DFT results

When n-type carriers in Sr2AuP [P21/m] is calculated with r2SCAN + SOC (remark: The undoped crystal's own electrons and holes change the coefficient by 10 μV/K or more up to 10¹⁸ per cm³ at 900 K, and the second set's often at heavier doping and lower temperature too. Those values hang on the gap, and on giving electrons and holes the same relaxation time. r2SCAN usually makes a gap too narrow. HSE06 gives these bands a gap of 1.18 eV), the maximum PF/τ at 300 K is 8.1 ×10¹⁰ W/(m K² s), the maximum PF/τ at 600 K is 23 ×10¹⁰ W/(m K² s) and the maximum PF/τ at 900 K is 43 ×10¹⁰ W/(m K² s).

We ran r²SCAN on MgLaCuP2 [P3m1] and found that its computed bandgap is 0.72 eV.

When the (110) surface of CoPd2Al3 [P4/mmm] (6.2 Å film) is calculated with PBEsol, the surface energy γ is 1.74 J/m2.

We ran r²SCAN on CoPS [Pmn21] and found that its n-type DOS effective mass is 1.4 m_e, its CB effective density of states at 300 K is 4.2e+19 per cm³, its energy difference between the first and second conduction bands is 0.00 eV, its effective mass of holes is 0.43 m_e, its hole DOS mass mdh is 0.68 m_e and its VB effective density of states at 300 K is 1.4e+19 per cm³.

We ran HSE06 on CaBi4S7 [C2/m] and found that its computed minimum direct band gap is 1.61 eV.

We ran r2SCAN with HSE06 band edges on a silicon atom occupying a gallium lattice site in ScGa3N4 [Cm] (site 2a at 0.5 0 0.49, in the growth that favours it most) (remark: further charges may be stable) and found that its E_f(q = +1, EF = E_VBM) is -2.54 eV and its E_f(q = 0, EF = E_VBM) is 0.83 eV.

We ran r²SCAN on amorphous Mo51Si49 (remark: a learned potential made the glass; this method failed its lab check) and found that its κ_tot at 600 K is 7.93 W m⁻¹ K⁻¹.

We ran r²SCAN on SrZrIr2Al [I-4m2] and found that its density of states at the Fermi level is 0.48 per eV per atom.

When an As2Te2S(0001) slab [R-3m] (terminated by Te over As, from the bulk band edges) is calculated with r2SCAN+rVV10, the valence band maximum below the vacuum level is 4.87 eV.

When CsCeTe2 [P63/mmc] is calculated with r2SCAN+rVV10 shifted to the HSE06 gap, the computed optical absorption onset relative to Eg is 1.10 eV, the lowest photon energy with direct absorption coefficient α_dir ≥ 10 μm⁻¹ is 3.57 eV, the optical absorption coefficient for vertical transitions at a wavelength of 589 nm is 0.00 per μm and the ideal solar cell efficiency η (thickness L = 0.5 μm, direct absorption) is 7.0 %.

When an Ag4SeS(100) slab [P21] is calculated with r2SCAN+rVV10, the surface energy γ is 0.63 J/m2.

When KCaCdBr5 [C2/c] is calculated with r2SCAN+rVV10, the energy separation between the two highest valence bands is 0.02 eV.

When a carbon atom occupying an antimony lattice site in GaSb (in the growth that favours it most) is calculated with r2SCAN+rVV10 with HSE06 band edges, the midgap formation energy is 1.96 eV.

When cubic Cr3B7O13Br is calculated with HSE06, the clamped-ion dielectric permittivity ε(∞) is 3.37, the refraction index is 1.83, the birefringence Δn is 0.000, the sub-gap reflectivity R is 0.087 and the electronic dipole polarizability is 23.6 Å³ per formula unit.

When K3LiZn2H8 [P-3m1] is calculated with r2SCAN shifted to the HSE06 gap, the lowest photon energy with direct absorption coefficient α_dir ≥ 1 μm⁻¹ is 5.69 eV, the computed optical absorption onset relative to Eg is 0.57 eV, the lowest photon energy with direct absorption coefficient α_dir ≥ 10 μm⁻¹ is 5.77 eV, the optical absorption coefficient for vertical transitions at a wavelength of 589 nm is 0.00 per μm and the ideal solar cell efficiency η (thickness L = 0.5 μm, direct absorption) is 0.0 %.

When cubic BaZrO3 [Pm-3m] is calculated with r²SCAN, the computed bandgap is 3.73 eV. In experiments on it, the band gap is 5.3 eV (cubic perovskite).

When an arsenic atom occupying a tellurium lattice site in Mg4Te3S [Pmm2] is calculated with r2SCAN+rVV10, against HSE06's band edges, the acceptor ionization energy is 1.07 eV and the deepest defect energy level (above the VBM or below the CBM, whichever is closer) is 1.07 eV.

When Na2Sn5Br12 [C2/m] is calculated with r2SCAN+rVV10, the first-neighbor distance r(Sn–Br) is 2.74 Å and the first-neighbor distance r(Na–Br) is 2.84 Å.

We ran HSE06 + SOC on electrons in CdO [R3m] and found that its maximum PF/τ at 300 K is 1.6 ×10¹⁰ W/(m K² s), its maximum PF/τ at 600 K is 4.4 ×10¹⁰ W/(m K² s) and its maximum PF/τ at 900 K is 8.0 ×10¹⁰ W/(m K² s).

We ran r2SCAN with HSE06 band edges on the hydrogen interstitial in anhydrite (CaSO4) (in the growth that favours it most) and found that its E_f(q = +1, EF = E_VBM) is -1.75 eV, its E_f(q = 0, EF = E_VBM) is 3.04 eV and its E_f(q = -1, EF = E_VBM) is 6.84 eV.

When Ag2ScRuO5 [P21/c] is calculated with r²SCAN, the atomic volume is 13.0 Å³ per atom.

We ran r²SCAN on La6AuIn3 [Pnnm] and found that its first-neighbor distance r(La–Au) is 2.84 Å and its first-neighbor distance r(La–In) is 3.09 Å.

When CeRu2CP [Cmcm] is calculated with r²SCAN (remark: doubtful: it includes the strain energy of another functional's geometry), the heat of formation is -0.74 eV atom⁻¹.

We ran r2SCAN+rVV10 with HSE06 band edges on a fluorine atom occupying a tellurium lattice site in LaYTe3 [Cmcm] (site 8f at 0 0.35 0.56, in the growth that favours it most) and found that its midgap formation energy is 0.94 eV.

We ran r2SCAN+rVV10 on C12H24Al2F12N24Zn3 [R-3] and found that its average Bader volume per Zn atom is 9.2 Å3, its average Bader volume per Al atom is 3.0 Å3, its average Bader volume per C atom is 7.0 Å3, its average Bader volume per N atom is 14.4 Å3, its average Bader volume per H atom is 3.3 Å3 and its average Bader volume per F atom is 14.5 Å3.

When Cs2Li2FeO4 [P-1] is calculated with r2SCAN+U shifted to the HSE06 gap, the computed optical absorption onset relative to Eg is 0.01 eV, the lowest photon energy with direct absorption coefficient α_dir ≥ 10 μm⁻¹ is 2.60 eV, the optical absorption coefficient for vertical transitions at a wavelength of 589 nm is 0.00 per μm and the ideal solar cell efficiency η (thickness L = 0.5 μm, direct absorption) is 10.4 %.

When electrons in Zn2Ge2AsP3 [C2] is calculated with HSE06 + SOC, the S (300 K, doping 1e+18 cm⁻³) is -518 uV/K, the S (300 K, doping 1e+19 cm⁻³) is -323 uV/K, the S (300 K, doping 1e+20 cm⁻³) is -154 uV/K and the S (300 K, doping 1e+21 cm⁻³) is -56 uV/K.

We ran PBEsol on Se substituting for Te (site 2 of 4) in Hg2ZnSTe2 [Cm] (1 in 12) and found that its ΔE_sub is -0.37 eV.

When (NH4)2MnF6 [P63mc] is calculated with r2SCAN+U+rVV10, the atomic volume is 7.9 Å³ per atom.

We ran r²SCAN on BiGaO3 [Pcca] (at 600 K) and found that its wavenumber below which vibrational modes carry 50% of the heat current is 52 cm-1 and its wavenumber below which vibrational modes carry 90% of the heat current is 354 cm-1.

When HfMo3N4 [Pm-3m] (on the lattice of HfTi3N4) is calculated with PBEsol+DMFT, the maximum dynamically screened moment of a d shell in the paramagnetic state is 0.244 Bohr magnetons, the largest instantaneous d-electron local moment is 1.694 Bohr magnetons and the quasiparticle mass renormalisation is 1.238.

We ran r2SCAN+U on ZnMn3O7 [R-3] and found that its one-dimensional rms displacement of Zn atoms at 298 K is 0.079 Å, its one-dimensional rms displacement of Mn atoms at 298 K is 0.064 Å and its one-dimensional rms displacement of O atoms at 298 K is 0.076 Å.